formula  space group  theory  remark  result
MgNiFe₄O₈  R3m  PBEsol  not the ground state; doubtful: the cell isn't fully relaxed  net magnetic moment per formula unit 8.11 μB
Sr₂RuNbO₆  Fm3̄m  SCAN  -  total spin moment 0.00 μB/formula unit
LiMgSiS  R3̄m  r²SCAN  -  net magnetic moment per formula unit 0.00 μB
cubic Mo₄GaSe₈  -  LDA  -  net moment 0.00 μB/formula unit
olivine-type magnesium thioaluminate  -  r²SCAN  -  net moment per formula unit 0.00 μB
Y₂FeC₂  C2/m  r²SCAN  other calculations of this phase find no net moment  net magnetic moment per formula unit 1.13 μB
orthorhombic inverse perovskite Ca₃SiO  Pnma  r²SCAN+rVV10  -  total spin moment 0.00 μB per formula unit
CoNi₄Al₅  Cmmm  BLYP  -  net moment 0.26 μB per formula unit